- sodium thallium indium iodide Na2TlInI4 in Imma: DFT (r2SCAN) unit cell volume 1232 Å³, number of formula units Z 4
- As2Se3 in C2/m: PBE+D3(BJ) unit cell volume 458.1 Å³, number of atoms in the cell 20
- yttrium indium lead oxide YInPb2O7 in Imma: DFT (r2SCAN) unit cell volume (44 atoms) 593.6 Å³
- zirconium tin oxide Zr3SnO8 in I-42m: MACE-MPA-0 (machine-learned potential) unit cell volume (Z = 2) 283.8 Å³, volume per atom 11.83 Å³
- AlV2C MAX phase in P6_3/mmc: DFT-LDA unit cell volume (Z = 2) 91.91 Å³
- MnMg4Se4Te in I-4: DFT-LDA unit cell volume (Z = 2) 520.5 Å³, volume per atom 26.03 Å³
- yttrium cobalt copper sulfide Y8CoCu3S4 in Cm: DFT (PBEsol) unit cell volume (Z = 2) 656.4 Å³, volume per atom 20.51 Å³
- Ni2Li3SbO6 in C2/m: DFT (r2SCAN) unit cell volume (Z = 2) 223.4 Å³
- yttrium scandium nitride YSc4N5 in Immm: DFT (PBE) unit cell volume 243.2 Å³, number of atoms in the cell 20, volume per atom 12.16 Å³
- HgMn3STe3 in C2: DFT (PBEsol) unit cell volume 440.7 Å³, number of formula units Z 2
- CH4N2S in P21/c: rVV10 unit cell volume (Z = 4) 372.5 Å³
- In3O4 in P1: DFT (r2SCAN) unit cell volume (14 atoms) 195.0 Å³